DFT-PBEsol gives NbTaCN (C2) a cell volume V of 346.6 Å³ and a number of atoms in the cell of 32.